Computed values

- IrNiGe (P63/mmc): LDA unit cell volume 77.59 Å³, number of formula units Z 2
- Sr3Ga2P4 (No. 15): r2SCAN+rVV10 unit cell volume (36 atoms) 887.4 Å³